MgZrGa2 (space group P4/mmm) was studied in DFT (r2SCAN), where its bulk modulus K equals 93 GPa.
Within DFT (r2SCAN), Fe2Zn (space group P-3m1, #164) is found to have a bulk modulus K of 145 GPa.
Within MACE-MPA-0 (machine-learned potential), SrFeSb2O6 (space group R3, #146) is found to have a bulk modulus K of 38 GPa.
La2Ni4GaAl (space group P-3m1, #164) was studied in DFT (r2SCAN), where its bulk modulus K equals 89 GPa.
Within B3LYP, hcp Tm (space group P63/mmc, #194) is found to have a bulk modulus K of 44 GPa. In experiments on Tm (P63/mmc), the bulk modulus is 44.5 GPa (hexagonal).
Ca2AgMg (space group P21/m, #11) was studied in PET-MAD-S 1.6 (machine-learned potential), where its bulk modulus K equals 30 GPa.
Ba2CaMg6Sb6 (space group P-31m, #162) was studied in DFT (PBEsol), where its bulk modulus K equals 40 GPa.
Th5PSe4 (space group I4/mmm, #139) was studied in r²SCAN+rVV10, where its bulk modulus K equals 111 GPa.
KGaSe2 (space group C2/c, #15) was studied in PET-OMat-S+D3(BJ) (machine-learned potential), where its bulk modulus K equals 20 GPa.
BaMg2Se3 (space group Immm, #71) was studied in r²SCAN+rVV10, where its bulk modulus K equals 51 GPa.
NiCu3 (space group Cmmm, #65) was studied in DFT (r2SCAN), where its bulk modulus K equals 181 GPa.
Within DFT (r2SCAN), LaFeGa6 (space group P4/mmm, #123) is found to have a bulk modulus K of 84 GPa.